tetragonal SrCoGa (space group P4/nmm)
functional: r2SCAN+rVV10
net magnetization: 0.00 μB per atom

monoclinic VSi₂O₆ (space group C2/c)
functional: r2SCAN+U
remark: the magnetic order is undecided
net magnetization: 0.11 μB per atom

rhombohedral Sc₂BiSe (space group R3̄m)
functional: r²SCAN
net magnetization: 0.00 μB per atom

monoclinic Ag₃OsCl₂F₆ (space group C2/m)
functional: r²SCAN
net magnetization: 0.00 μB per atom

VCoGa (space group P63/mmc)
functional: r²SCAN
net magnetization: 0.00 μB per atom

B2 NiGa (space group Pm-3m)
functional: r²SCAN
net magnetization: 0.00 μB per atom

LuGdO4 (space group Cm)
functional: PBEsol+SOC
net magnetization: 1.16 μB per atom

trigonal YScVN₃ (space group P3m1)
functional: r²SCAN
net magnetization: 0.00 μB per atom